DFT results

[r2SCAN meta-GGA] MgAlV4O8 (F-43m): calculated E_gap = 0.00 eV
[r2SCAN meta-GGA] Si(001)/TiN(001) heterointerface with Sb atoms occupying Si sites, at a coverage of 1.35 × 10¹⁴ atoms cm⁻² (remark: a nearly equal site gives another shift; a lone dopant may differ; an idealized interface; this method failed its lab check): electron Schottky barrier height shift, doped minus undoped = 0.17 eV
[r2SCAN meta-GGA] hexagonal Hg3Er (P6_3/mmc), (0001) slab, top layer Hg3Er, then Hg3Er: specific surface energy = 0.73 J/m2
[HSE06 hybrid DFT] orthorhombic SnCaSr (Pnma), point defect Ca(i) (remark: further charges may be stable): (2+/1+) defect level above the top of the valence band = 0.64 eV, (2+/1+) defect level below the bottom of the conduction band = 0.03 eV, (1+/0) defect level above the top of the valence band = 0.67 eV, (1+/0) defect level below the bottom of the conduction band = 0.00 eV
[r2SCAN+rVV10 with HSE06 band edges] R-3m CdCl2(0001) on Fd-3m Ge(111): VBM of CdCl2 relative to Ge = -4.00 eV, CBM of CdCl2 relative to Ge = 0.190 eV
[HSE06 hybrid DFT] orthorhombic IrV2WO8 (Imm2), (100) slab, film thickness 9.8 Å (remark: doubtful: it includes the strain energy of another functional's geometry): specific surface energy = 1.16 J/m2
[r2SCAN meta-GGA] RaN2 (C2/c), (010) surface, 4.5 Å film: electronic density of states near the Fermi level (within about 0.2 eV) = 0.643 states/eV per atom
[r2SCAN+rVV10 with HSE06 band edges] P2_1/m hafnium trisulfide (001) on top of C2/c niobium pentoxide (100): VBM of HfS3 relative to Nb2O5 = 1.64 eV, CBM of HfS3 relative to Nb2O5 = -0.526 eV
[r2SCAN shifted to the HSE06 gap] orthorhombic Mg3TiO8B2 (Pmc2_1): n (E ∥ a, λ = 589 nm) = 1.83, real part of the refractive index for E ∥ b at 589 nm = 1.90, RI at 589 nm (along c) = 1.80 [lab value: Mg3TiO8B2 (warwickite, Pnma): refractive index 1.806 (at 589 nm, least principal value)]
[HISS+SOC] tetragonal V3Nb (P4/nmm) (remark: doubtful: it relaxed to a cell whose proportions differ from the given one's by over 8%): calculated E_gap = 0.00 eV
[r2SCAN+rVV10 with HSE06 band edges] Cu2CdSiTe2Se2 (Fmm2), Si vacancy, in the growth that favours it most: charge-state +2 formation energy (EF at the VB maximum) = 1.99 eV, charge-state -3 formation energy (EF at the VB maximum) = 4.42 eV, charge-state -4 formation energy (EF at the VB maximum) = 6.22 eV
[r2SCAN meta-GGA] amorphous Ta2O5/MgO-doped SiO2 (14.3 mol% Ta2O5 and 6.9 mol% MgO) (remark: a learned potential made the glass): calculated gap with tail states = 3.985 eV
[r2SCAN meta-GGA] monoclinic ZnCdNi6B4 (C2/m): V/N = 9.7 A^3/atom
[r2SCAN meta-GGA] monoclinic MgI2O6 (P2_1): principal EFG component Vzz at the Mg site = 0.57 ×10²¹ V/m², asymmetry parameter η of the Mg EFG tensor = 0.77, size of the Mg NMR quadrupolar coupling CQ = 2.76 MHz, frequency of the uppermost Mg NQR line = 0.759 MHz
[r2SCAN meta-GGA] tetragonal Zn4Ni3Rh (P4/mmm): electronic density of states near the Fermi level (within about 0.2 eV) = 0.290 states/eV per atom, arithmetic mean of the Voigt and Reuss shear moduli = 71.24 GPa, isotropic Young's modulus in the Voigt–Reuss–Hill (VRH) scheme = 188.4 GPa, C11 = 306.5 GPa, C12 = 68.99 GPa, C13 = 153.5 GPa
[r2SCAN meta-GGA] olivine Fe2GeS4: electron effective mass along b = 0.57 m_e, conduction-band effective mass along c = 0.97 m_e